| Compound | Space group | Method | Result |
|---|---|---|---|
| CsCu2Se2 | I4/mmm | r2SCAN meta-GGA | Fermi-level DOS projected onto Cu 3d orbitals (per eV per Cu atom) 0.52; Fermi-level DOS projected onto Se 4p orbitals (per eV per Se atom) 0.73 |
| Ba<sub>3</sub>YbNb<sub>2</sub>O<sub>9</sub> (barium ytterbium niobium oxide) | P-3m1, trigonal | r2SCAN meta-GGA | Fermi-level DOS projected onto Ba 5d orbitals (per eV per Ba atom) 0.053; Fermi-level DOS projected onto Yb 5d orbitals (per eV per Yb atom) 0.18; Fermi-level DOS projected onto Yb 4f orbitals (per eV per Yb atom) 3.85; Fermi-level DOS projected onto Nb 4d orbitals (per eV per Nb atom) 0.82; Fermi-level DOS projected onto O 2p orbitals (per eV per O atom) 0.032 |